| crystal | symmetry | method | result |
|---|---|---|---|
| CsNaBe2F6 | C2/c, monoclinic | r²SCAN+SOC | valence spin splitting 0.00 meV; valence spin splitting coefficient α 0.00 eV Å; conduction spin splitting 0.00 meV; conduction spin splitting coefficient α 0.00 eV Å |
| TlBeSbCl6 | P3, trigonal | r²SCAN+SOC | valence spin splitting 17 meV; valence spin splitting coefficient α 0.06 eV Å; conduction spin splitting 280 meV |
| C2H8NO2P | P2_1/c, monoclinic | r²SCAN+SOC | valence spin splitting 0.00 meV; valence spin splitting coefficient α 0.00 eV Å; conduction spin splitting 0.00 meV; conduction spin splitting coefficient α 0.00 eV Å |
| NbSe2I2 | C2/m | r²SCAN+SOC | valence spin splitting 0.00 meV; valence spin splitting coefficient α 0.00 eV Å; conduction spin splitting 0.00 meV; conduction spin splitting coefficient α 0.00 eV Å |
| Rb2HgCdCl6 | I4/m | r²SCAN+SOC | valence spin splitting 0.00 meV; valence spin splitting coefficient α 0.00 eV Å; conduction spin splitting 0.00 meV; conduction spin splitting coefficient α 0.00 eV Å |
| Sr2CeS4 | Pbam, orthorhombic | r²SCAN+SOC | valence spin splitting 0.00 meV; valence spin splitting coefficient α 0.00 eV Å; conduction spin splitting 0.00 meV; conduction spin splitting coefficient α 0.00 eV Å |
| C15H13BrO4 | P-1, triclinic | r²SCAN+SOC | valence spin splitting 0.00 meV; valence spin splitting coefficient α 0.00 eV Å; conduction spin splitting 0.00 meV; conduction spin splitting coefficient α 0.00 eV Å |
| RbTl2Ga3F12 | R-3m, rhombohedral | r²SCAN+SOC | valence spin splitting 0.00 meV; valence spin splitting coefficient α 0.00 eV Å; conduction spin splitting 0.00 meV; conduction spin splitting coefficient α 0.00 eV Å |
| LiIrTl2H6 | P-3m1, trigonal | r²SCAN+SOC | valence spin splitting 0.00 meV; valence spin splitting coefficient α 0.00 eV Å; conduction spin splitting 0.00 meV; conduction spin splitting coefficient α 0.00 eV Å |
| Rb3OCl | Pnma, orthorhombic | r²SCAN+SOC | valence spin splitting 0.00 meV; valence spin splitting coefficient α 0.00 eV Å; conduction spin splitting 0.00 meV; conduction spin splitting coefficient α 0.00 eV Å |
| Li2Sr3Si2 | Pbcm, orthorhombic | r²SCAN+SOC | valence spin splitting 0.00 meV; valence spin splitting coefficient α 0.00 eV Å; conduction spin splitting 0.00 meV; conduction spin splitting coefficient α 0.00 eV Å |
| RbCaPbF7 | Cmcm, orthorhombic | r²SCAN+SOC | valence spin splitting 0.00 meV; valence spin splitting coefficient α 0.00 eV Å; conduction spin splitting 0.00 meV; conduction spin splitting coefficient α 0.00 eV Å |